Computed values

crystal	space group	theory	result
terbium aluminum germanide (TbAl2Ge2)	P-3m1	DFT-r2SCAN	unit-cell volume (Z = 1) 104.1 Å³
LuSbI6	C2	r2SCAN+D3(BJ)	unit cell volume (16 atoms) 670.5 Å³
LuLaNSeF	C2/m	DFT-r2SCAN	volume of the unit cell 408.8 Å³; number of atoms in the cell 20
zinc blende indium phosphide	F-43m	rSCAN	conventional cell volume (Z = 4) 204.6 Å³
cesium copper telluride (CsCuTe)	P6_3/mmc	BEEF-vdW	unit cell volume (6 atoms) 214.6 Å³; volume per atom 35.77 Å³
iron aluminum germanide (FeAlGe)	I4mm	SevenNet-0 (machine-learned potential)	volume of the unit cell (6 atoms) 78.14 Å³
sodium bromide	Pm-3m	DFT-r2SCAN	unit cell volume (2 atoms) 50.26 Å³
Sc-Pt-Ni-Sn compound Sc4PtNi2Sn	R-3m	DFT-PBEsol	cell volume (hexagonal axes, 24 atoms) 418.5 Å³
lithium lanthanum silicide (Li2La2Si3)	Cmcm	DFT-r2SCAN	unit cell volume 590.8 Å³; number of formula units Z 4
BaMn2P2	I4/mmm	PBE+U	unit-cell volume 230.3 Å³; number of atoms in the cell 10; volume per atom 23.03 Å³
La2ZrScBiSb	Imm2	PET-OMat-S (machine-learned potential)	cell volume 350.7 Å³; number of atoms in the cell 12
TlSbO2	Pbcm	DFT-r2SCAN	unit cell volume 338.4 Å³; number of atoms in the cell 16; volume per atom 21.15 Å³
silver antimony sulfide	Fdd2	r2SCAN+rVV10	conventional cell volume 690.6 Å³; number of atoms in the cell 32
Mo3NbS3Se2Te3	Pm	PBE+D3(BJ)	conventional cell volume (12 atoms) 249.1 Å³
TiMg2GeO6	R3	MACE-MPA-0+D3(BJ) (machine-learned potential)	unit cell volume (hexagonal axes) 303.4 Å³; number of atoms in the cell 30; volume per atom 10.11 Å³
Sn	Cmcm	revTPSS	unit cell volume 911.9 Å³; number of atoms in the cell 24
cesium gadolinium cadmium selenide (CsGdCdSe3)	Cmcm	AM05	unit cell volume (24 atoms) 768.5 Å³
TiP2S6	Fdd2	MACE-MPA-0 (machine-learned potential)	volume of the conventional unit cell 1920 Å³; number of formula units Z 8
hafnium gallium carbide (Hf3GaC2)	P6_3/mmc	DFT-r2SCAN	volume of the conventional unit cell 180.0 Å³; number of atoms in the cell 12
LaBiAl2O6	P-3m1	MACE-MPA-0 (machine-learned potential)	unit cell volume (Z = 1) 133.9 Å³; volume per atom 13.39 Å³
magnesium cadmium telluride (MgCdTe2)	P4/mmm	DFT-r2SCAN	unit cell volume 109.5 Å³; number of atoms in the cell 4; volume per atom 27.37 Å³
Er2Ni2Al	Immm	DFT-r2SCAN	unit cell volume (Z = 2) 180.6 Å³
lithium chloride	Fm-3m	HSE06+D3	unit cell volume (Z = 4) 124.7 Å³; volume per atom 15.59 Å³
potassium copper tin oxide (K2Cu3SnO6)	P-3m1	r2SCAN+U+rVV10	unit cell volume (12 atoms) 177.6 Å³